Simulation summary

| compound | symmetry | case | theory | result |
|---|---|---|---|---|
| Mg2ZnP2 | P3m1 | electrons | r2SCAN + spin-orbit coupling | maximum PF/τ at 600 K with a Seebeck coefficient of at least 100 μV/K in magnitude 48 ×10¹⁰ W/(m K² s) |
| BaNi2N4 | Cmmm | - | r²SCAN | C44 9.9 GPa; C55 13.8 GPa; C66 32.9 GPa |